With GGA-PBEsol, we obtain for NiAu$_3$ (P4/mmm) (-3% biaxial strain in the (001) plane) a lowest optical phonon at the zone centre (negative if imaginary) of 62.15 cm⁻¹.

Calculations on amorphous Ta$_2$O$_5$-Y$_2$O$_3$-ZrO$_2$ (31.5 mol% Y$_2$O$_3$ and 14.8 mol% ZrO$_2$, balance Ta$_2$O$_5$) with r2SCAN+rVV10 (remark: a learned potential made the glass) yield a density of 7.089 g/cm³, a Young's modulus of 110.698 GPa, a mean coordination of the cations of 6.255, a mean bond length of 2.117 Å and a formation energy of -3.368 eV/atom.

Calculations on Sr$_3$Pd$_4$Si$_4$ (Immm) with r²SCAN yield a reflectance (450 nm) of 45 %, a reflectance (550 nm) of 57 %, a reflectance (633 nm) of 57 % and a reflectance (650 nm) of 57 %.

With r²SCAN, we obtain for HfRh$_5$P (P4/mmm) a mean interband ε2 from 800 to 2500 nm of 40.

With r²SCAN, we obtain for BaRhIn$_6$ (P4/mmm) a states at the Fermi level per eV per atom of its element (Ba 5d) of 0.44, a states at the Fermi level per eV per atom of its element (Rh 4d) of 0.38, a states at the Fermi level per eV per atom of its element (In 5s) of 0.040 and a states at the Fermi level per eV per atom of its element (In 5p) of 0.30.

With PBE+D3, we obtain for tetragonal SrC$_2$ a lattice constant a of 4.077 Å and a lattice constant c of 6.766 Å. In the lab, it shows a = 4.121, c = 6.755 Å (tetragonal, CaC2 type).

With r2SCAN+rVV10, we obtain for KGeI2Cl (P21/m) a theoretical band gap of 2.98 eV.

Calculations on Ti$_3$CrIr$_2$ (Cmmm) with r²SCAN yield a field gradient Vzz (Cr) of -5.20 ×10²¹ V/m², a field gradient's asymmetry (Cr) of 0.05, a quadrupole coupling size (Cr) of 18.9 MHz and a highest NQR line (Cr) of 9.44 MHz.

With r2SCAN with HSE06 band edges, we obtain for a Si dopant on a Ga site in CuZnGaSe$_3$ (Cm) (in the growth that favours it most) a formation energy with Fermi level in mid gap of 0.69 eV.

Calculations on GdPt$_2$Sn (P6$_3$/mmc) with r²SCAN yield an elastic constant (C11) of 222 GPa, an elastic constant (C12) of 130 GPa, an elastic constant (C13) of 89.9 GPa, an elastic constant (C33) of 188 GPa and an elastic constant (C44) of 52.5 GPa.

With SevenNet-0 (machine-learned potential), we obtain for ScHfO (P4/nmm) a lowest optical phonon at the zone centre (negative if imaginary) of 85.60 cm⁻¹.

With r²SCAN, we obtain for KZnIn$_6$ (P4/mmm) a mean Bader basin volume (K) of 22.2 Å³, a mean Bader basin volume (Zn) of 19.7 Å³ and a mean Bader basin volume (In) of 30.0 Å³.

Calculations on Y$_4$Te$_7$ (P$\bar{4}$2m) with r2SCAN+rVV10 yield a bulk modulus of 61 GPa.

Calculations on PtNi$_7$ (P$\bar{6}$m2) (+2.4% biaxial strain in the (0001) plane) with GGA-PBEsol (remark: doubtful) yield an energy relative to the unstrained cell of 15.42 meV/atom.

Calculations on Sr$_8$Pd$_2$Pt (C2/m) with r²SCAN yield a theoretical band gap of 0.00 eV.

With r²SCAN, we obtain for SrAlSi$_5$O$_2$N$_7$ (P1) an energy above hull of 21 meV/atom, a cohesive energy of 5.99 eV/atom and a density of 3.27 g/cm³.